Compound, Symmetry, Functional, Cell volume V [Å³], Number of atoms in the cell
SiWO4, Cmmm, DFT-LDA, 110.7, 12